Simulation summary

With DFT-PBE, we obtain for diantimony trioxide (Sb₂O₃) (P4₂/nmc, #137) a magnetic moment of 0.00 μB per formula unit. Calculations on InMnNNi₂ (P4/mmm, #123) with BLYP (remark: doubtful: the run may have ended in a false, metastable or unconverged electronic or spin state; other calculations of this phase find no net moment) yield a total magnetic moment per formula unit of 1.19 μB. With r2SCAN+U+rVV10, we obtain for Rb2MnBr4 (P21/m) a magnetic moment of 0.00 μB per formula unit. With r2SCAN+U, we obtain for BO₃Pu (P2₁/m, #11) a net moment per formula unit of 0.00 μB. Calculations on CoW₃ (Fm3̄m, #225) with AM05 (remark: another spin order may be lower) yield a magnetic moment per formula unit of 1.39 μB. Calculations on Nb₅Sn₂Ti (P4̄m2, #115) with DFT-r2SCAN yield a net magnetic moment per formula unit of 0.00 μB. With r2SCAN+rVV10, we obtain for NbSi₄Ta (F222, #22) a net moment of 0.00 μB per formula unit. Calculations on Pr2Pd2O7 (Fd-3m) with DFT-r2SCAN (remark: 4f moments left out) yield a total magnetic moment of 0.00 μB per formula unit. Calculations on Ba2Nb2O7 (Cmc21) with DFT-HSE06 yield a net moment of 0.00 μB per formula unit. Calculations on Mn₄NiPd₄ (I4/mmm, #139) with DFT-r2SCAN (remark: another spin order may be lower) yield a magnetic moment per formula unit of 17.37 μB. Calculations on GaMoRu₂ (Fm3̄m, #225) with DFT-r2SCAN yield a net magnetic moment of 0.00 μB/formula unit. With DFT-r2SCAN, we obtain for Ta3Co7FeAl (P3m1) (remark: another spin order may be lower) a total spin moment of 13.68 μB per formula unit. Calculations on Pb2InNbO6 (R3) with DFT-HSE06 yield a net magnetic moment per formula unit of 0.00 μB. With DFT-r2SCAN, we obtain for α-manganese monoarsenide (P6₃/mmc, #194) a total spin moment per formula unit of 3.7 μB. Calculations on S₄Ti₃ (C2/m, #12) with DFT-r2SCAN (remark: the magnetic order is undecided) yield a total spin moment per formula unit of 1.21 μB. Calculations on S₆Sb₂Si₃ (P1̄, #2) with r2SCAN+rVV10 yield a total spin moment of 0.00 μB per formula unit. With OFR2, we obtain for Fe₄P₂Sc (P4₂/mnm, #136) a net magnetic moment per formula unit of 3.22 μB. Calculations on Co2Ni3P3 (I-4m2) with DFT-r2SCAN yield a magnetic moment of 0.00 μB per formula unit. With DFT-r2SCAN, we obtain for C₃Hf₃NSc (Pm3̄m, #221) a total magnetic moment per formula unit of 0.00 μB. With DFT-r2SCAN, we obtain for P₃Th (P6₃/mmc, #194) a total spin moment of 0.00 μB/formula unit. Calculations on Co₄NiPt₄ (I4/mmm, #139) with DFT-PBEsol yield a magnetic moment per formula unit of 8.88 μB. With DFT-r2SCAN, we obtain for ScPtSn (Pnma) a magnetic moment of 0.00 μB per formula unit. With r2SCAN+rVV10, we obtain for potassium metatitanate (K₂TiO₃) (Cmcm, #63) a magnetic moment of 0.00 μB per formula unit. Calculations on HgO₃V (P1̄, #2) with HSEsol yield a total spin moment of 0.00 μB/formula unit.